Simulation summary

crystal  space group  case  expt.  method  remark  result
SrCu<sub>2</sub>O<sub>2</sub>  I4<sub>1</sub>/amd, no. 141  under uniaxial strain of +1% in the [001] direction  unstrained SrCu2O2 (tetragonal, I41/amd): band gap 3.3 eV (direct)  PBEsol  -  theoretical smallest direct gap 1.731 eV
NbNi<sub>9</sub>Ga<sub>2</sub>  P4/mmm, no. 123  -  -  r²SCAN  -  magnetisation 0.067 T; spin polarisation at Fermi level -72 %
LaTeO  Cmce, no. 64  -  -  MACE-MPA-0 (machine-learned potential)  -  bulk modulus 63 GPa
Ba6ClI3Pd2  #12  -  -  r²SCAN+rVV10  -  electrons per atom (filled shells, Cl 3p) 5.8; band centre from the Fermi level (filled shells, Cl 3p) -6.54 eV
K<sub>2</sub>TiHF<sub>7</sub>  P2<sub>1</sub>/m, no. 11  -  -  r²SCAN+U+rVV10  -  formation energy -3.2 eV/atom
ScPt2Zn  P4/mmm  -  -  r²SCAN  metallic, and in good metals electrons carry most of the heat  bulk over shear modulus 3.03; longitudinal sound speed 4.31 km/s; transverse sound speed 2.06 km/s; mean sound speed 2.32 km/s; Debye temperature 275 K; minimum lattice thermal conductivity 0.74 W/(m K)
CuAlS2  C2  -  -  PBEsol  doubtful  mean linear thermal expansion coefficient at 300 K 1.138 10⁻⁶/K
SnZnSe<sub>2</sub>  P3m1, no. 156  -  -  HSE06  -  theoretical smallest direct gap 1.045 eV
RuCuAl6  Fm-3m  -  -  HSE03  doubtful  density of states within about 0.2 eV of the Fermi level 0.415 states/eV per atom
Y<sub>7</sub>Ir<sub>3</sub>  P6<sub>3</sub>mc, no. 186  -  -  r²SCAN  -  nearest neighbours (Y–Ir) 2.79 Å
(001)-oriented ordered NiGe<sub>0.5</sub>Si<sub>0.5</sub> surface  Pmn2<sub>1</sub>, no. 31  Ge termination above Ni  -  r²SCAN  -  work function 4.6 eV
BaCoSi<sub>2</sub>  R-3m, no. 166  -  -  r²SCAN  -  mean Bader charge (Ba) 1.11 e; mean Bader charge (Co) -0.71 e; mean Bader charge (Si) -0.20 e
Zr4Ta5Os2Al  Amm2  -  -  r²SCAN  -  magnetic moment 0.0 μB/atom
Sc<sub>5</sub>Ru<sub>4</sub>Ge  P4/mmm, no. 123  -  -  r²SCAN  -  unscreened plasma energy of free electrons 5.58 eV; least unscreened plasma energy over polarisations 3.43 eV; lowest plasmon 12.75 eV; sunlight absorbed by an opaque piece 42 %; daylight through a 10 nm film 29 %; width of hyperbolic range 0.11 eV
Sc<sub>3</sub>Hf<sub>2</sub>NbIr<sub>6</sub>  Cmmm, no. 65  -  -  r²SCAN+SOC  -  formation energy -0.9 eV/atom
ordered Hg<sub>0.25</sub>Cd<sub>0.75</sub>Se  P-43m, no. 215  Cd monovacancy (VCd), under the most favorable growth conditions for the defect  -  r²SCAN+rVV10 with HSE06 band edges  further charges may be stable  formation energy with Fermi level at valence band top (charge +4) 1.74 eV; formation energy with Fermi level at valence band top (charge +2) 1.37 eV; formation energy with Fermi level at valence band top (charge 0) 1.77 eV; formation energy with Fermi level at valence band top (charge -2) 2.85 eV
K5Se5U  C2/m, no. 12  -  -  r²SCAN+rVV10  -  magnetic moment 0.0 μB/atom
BeCdSi<sub>2</sub>As<sub>4</sub>  I-4, no. 82  at T = 600 K  -  r²SCAN  -  cubic forces at classical thermal displacements percent of harmonic 22; four phonon percent of heat carrying phonons scattering 17; tunnelling percent of conductivity 1
La2Ru2GaSn  Cm  -  -  r²SCAN  -  states at Fermi level with spin-orbit coupling 0.69 per eV per atom
MoWO<sub>3</sub>  R3c, no. 161  -  -  vdW-DF2  doubtful: it includes the strain energy of another functional's geometry  formation energy -1.9 eV/atom
Sr2YAg5S6  C2/m  F on S's site, site 4i at 0.4 0 0.27  -  HSE06  -  transition level above valence band (+1/-1) 1.48 eV; transition level below conduction band (+1/-1) 0.81 eV
YCo<sub>3</sub>Si<sub>7</sub>  R-3c, no. 167  -  -  r²SCAN  -  unscreened plasma energy of free electrons 2.00 eV; least unscreened plasma energy over polarisations 1.41 eV; lowest plasmon 19.46 eV; sunlight absorbed by an opaque piece 49 %; daylight through a 10 nm film 18 %; width of hyperbolic range 0.00 eV
AlSb<sub>2</sub>O<sub>6</sub>  P321, no. 150  -  -  r²SCAN  -  electrons per atom (filled shells, Al 3p) 0.6; band centre from the Fermi level (filled shells, Al 3p) -6.40 eV; electrons per atom (filled shells, Sb 5s) 1.0; band centre from the Fermi level (filled shells, Sb 5s) -9.24 eV; electrons per atom (filled shells, Sb 5p) 1.2; band centre from the Fermi level (filled shells, Sb 5p) -7.20 eV
PbBi<sub>2</sub>Po<sub>2</sub>S<sub>2</sub>  R-3m, no. 166  -  -  r²SCAN+rVV10  -  vibrational free energy (50 K) 16 meV/atom; vibrational free energy (100 K) 7 meV/atom; vibrational free energy (200 K) -26 meV/atom; vibrational free energy (298 K) -71 meV/atom; vibrational free energy (600 K) -252 meV/atom; vibrational free energy (1000 K) -553 meV/atom
YNbPd<sub>2</sub>Sn<sub>2</sub>  Pmn2<sub>1</sub>, no. 31  -  -  r²SCAN  -  electrons per atom (filled shells, Y 4d) 2.1; band centre from the valence band top (filled shells, Y 4d) -2.13 eV; electrons per atom (filled shells, Nb 4d) 4.1; band centre from the valence band top (filled shells, Nb 4d) -2.12 eV; electrons per atom (filled shells, Pd 4d) 9.2; band centre from the valence band top (filled shells, Pd 4d) -3.84 eV
Y<sub>8</sub>CTe<sub>4</sub>S<sub>3</sub>  R-3m, no. 166  -  -  r²SCAN  -  formation energy -1.7 eV/atom
HfNi<sub>2</sub>Cu  I4/mmm, no. 139  -  -  r²SCAN  -  plasma frequency 4.62 eV; rms Fermi velocity 5.25 ×10⁵ m/s; resistivity times mean free path 12.9 ×10⁻¹⁶ Ω m²; lowest plasma frequency 4.43 eV; highest plasma frequency 4.98 eV; resistivity times mean free path along best axis 10.9 ×10⁻¹⁶ Ω m²
MgBeGe<sub>2</sub>As<sub>4</sub>  I-4, no. 82  -  -  HSE06  -  magnetic moment 0.0 μB/atom
CaAgSb  Pnma, no. 62  biaxially strained by +1.5% in the (001) plane, cell otherwise fixed  -  r²SCAN  -  theoretical band gap 0.2 eV
BaNi4O8  R-3m  -  -  PBEsol  -  density of states within about 0.4 eV of the Fermi level 0.660 states/eV per atom; spin polarisation near the Fermi level 54.27 %; largest spin moment on one atom 0.719 μB
Ti<sub>4</sub>MoCo<sub>3</sub>  P4/mmm, no. 123  -  -  TM  -  density of states within about 0.2 eV of the Fermi level 0.955 states/eV per atom
Ca4O3F2  C2/m  (110) surface, 12.6 Å film  -  PBEsol  -  theoretical smallest direct gap 2.492 eV